Task: estimate the r2SCAN meta-GGA result for Zr₅SiSb₃ (#193).
Answer: energy release (−ΔE) on reactive uptake of H₂ 0.69 eV per molecule and H₂ mass uptake (step 1) 0.24 %

Task: estimate the r2SCAN meta-GGA result for Pr₂ScPt₂ (#148) (species: H2 O2).
Answer: energy release (−ΔE) on reactive uptake of H₂ 2.01 eV per molecule, H₂ mass uptake (step 1) 0.19 %, energy release (−ΔE) on reactive uptake of O₂ 12.37 eV per molecule and O₂ mass uptake (step 1) 0.6 %